First-principles data

## LaOSn in P4/nmm
r²SCAN results
unit cell volume (Z = 2): 140.7 Å³

## Au2SnSb in Pmmm
r²SCAN results
volume of the conventional unit cell (Z = 1): 92.44 Å³